The neutral Au vacancy (V_Au) (site 1 of 2) in Ba2Au3Cu (Fmmm, orthorhombic) (supercell of 36 atoms) was studied in DFT-PBEsol, where its mean density of states in a window of roughly ±0.4 eV centred on EF equals 0.415 states/eV per atom. Within DFT-HSE06, Au3Ga (Pm-3m, cubic) is found to have a mean density of states in a window of roughly ±0.4 eV centred on EF of 0.296 states/eV per atom and a Γ-point frequency of the computational cell's topmost phonon branch of 157.9 cm^-1. Within r²SCAN+rVV10, the Mössbauer signal from 121Sb nuclei in La4Sb3S (P2/c, monoclinic) is found to have a mean IS (vs. InSb) of 1.08 mm/s. KSrPd4 (F-43m, cubic) was studied in DFT-r2SCAN, where its real part ε1 of the complex permittivity for 633 nm light equals -4.2 and its imaginary part of the dielectric function at 633 nm equals 15. MgAuGa2 (Cmcm) was studied in DFT-r2SCAN, where its EFG tensor eigenvalue Vzz for Mg equals 1.88 ×10²¹ V/m², its EFG asymmetry (Mg) equals 0.86, its size of the Mg NMR quadrupolar coupling CQ equals 9.06 MHz, its Mg NQR frequency ν_NQR (highest line) equals 2.45 MHz, its EFG tensor eigenvalue Vzz for Ga equals 1.20 ×10²¹ V/m² and its EFG asymmetry (Ga) equals 0.52. Within DFT-r2SCAN, HfAs2 (I4/mcm, tetragonal) is found to have a size of the As NMR quadrupolar coupling CQ of 128 MHz and an As NQR frequency ν_NQR (highest line) of 66.9 MHz. Nb2VSi2 (P4/mbm, tetragonal) was studied in DFT-r2SCAN, where its shortest Si–Si bond length equals 2.39 Å, its closest Nb–Si contact distance equals 2.54 Å and its closest V–Si contact distance equals 2.57 Å. Within DFT-r2SCAN, La3BiO2 (I4/mmm) is found to have a La 5d projected DOS at the Fermi level (states/eV per La atom) of 0.95, a La 4f projected DOS at the Fermi level (states/eV per La atom) of 0.16, a Bi 6s projected DOS at the Fermi level (states/eV per Bi atom) of 0.021, a Bi 6p projected DOS at the Fermi level (states/eV per Bi atom) of 0.11 and an O 2p projected DOS at the Fermi level (states/eV per O atom) of 0.040. Within DFT-HSE06, a (110)-oriented surface of B1 KH (half a plane of KH termination above KH, from the bulk band edges) is found to have a surface electron affinity of 0.10 eV. Within DFT-r2SCAN, W4Ir5Ga (P4/mmm, tetragonal) is found to have a bulk modulus K of 329 GPa. Na3FeO4 (P2/c, monoclinic) was studied in DFT-HSE06, where its maximum absolute local magnetic moment on Fe (atomic-sphere integration) equals 2.69 μB. A native Si interstitial (Si_i) in olivine-type Mg2SiS4 was studied in r²SCAN with HSE06 band edges, where its no-phonon line energy for electron trapping by the defect in charge state +1 equals 2.14 eV, its relaxation energy for electron capture in charge state +1 equals 0.58 eV, its average phonon energy for electron capture in charge state +1 equals 41 meV, its S (Huang–Rhys, lower bound) for e⁻ capture at q = +1 equals 14.4, its classical energy barrier to non-radiative electron capture by the defect in charge state +1 equals 1.05 eV and its luminescence band maximum for radiative capture of an electron by the defect with charge +1 equals 1.56 eV. Within DFT-r2SCAN, YIrF7 (P21/c, monoclinic) is found to have a single-crystal elastic constant C44 of 54.0 GPa, a single-crystal elastic constant C55 of 45.5 GPa, a single-crystal elastic constant C66 of 38.2 GPa, a single-crystal elastic constant C15 of 21.6 GPa, a single-crystal elastic constant C25 of -17.2 GPa and a single-crystal elastic constant C35 of -1.4 GPa. Within r²SCAN+rVV10, the (101) surface of Mg2Cd3TeS4 (I-4m2) (remark: may be polar) is found to have a surface energy per unit area of 0.64 J/m². ZrTaSnS6 (P3m1, trigonal) (P = 1 GPa) was studied in r²SCAN+rVV10, where its calculated band gap Eg equals 0.00 eV. CaCuO2 (Cmmm, orthorhombic) (uniaxial [001] strain of +1.5%) was studied in DFT-r2SCAN, where its mean density of states in a window of roughly ±0.2 eV centred on EF equals 0.271 states/eV per atom, its elastic strain energy equals 1.554 meV per atom and its uniaxial stress σ (positive in tension) equals 2.828 GPa.